compound  symmetry  functional  result
KCuAsO4  I-4  DFT (r2SCAN)  ρ 3.82 g/cm³; energy above the convex hull of competing phases 11 meV atom⁻¹; cohesive energy 4.12 eV per atom
Ba3Pd2O5  Immm  DFT (r2SCAN)  ρ 6.94 g/cm³; cohesive energy 4.88 eV per atom